Calculated properties

r2SCAN run on AlCu₃ (space group R3̄m, #166) finished: real part of the dielectric function at 633 nm = -10, ε2 at 633 nm = 5.2